Computed values

r2SCAN+U predicts that Ba<sub>16</sub>CoSc<sub>7</sub>Mo<sub>8</sub>O<sub>48</sub> (#69) has a formation enthalpy of -3.04 eV/atom.
r2SCAN+rVV10 predicts that AuAlTeS (Cc) has a formation enthalpy of -0.53 eV/atom.
r2SCAN gives Mn2GaSb (P4/nmm) a formation enthalpy of -0.05 eV/atom.
PET-OMat-S (machine-learned potential) gives ordered Zn<sub>0.4</sub>Cd<sub>0.6</sub>S<sub>0.6</sub>Se<sub>0.4</sub> (#160) a formation enthalpy of -0.65 eV/atom.
r2SCAN gives Y<sub>2</sub>Cu<sub>2</sub>Sn (#65) a formation enthalpy of -0.51 eV/atom.
r2SCAN+D4 gives YCl<sub>2</sub> (#160) a formation enthalpy of -2.40 eV/atom.
PBEsol predicts that Cs<sub>3</sub>ReO<sub>4</sub> (#44) has a formation enthalpy of -1.67 eV/atom.
r2SCAN gives Sc<sub>6</sub>Pt<sub>2</sub>O (#14) a formation enthalpy of -1.39 eV/atom.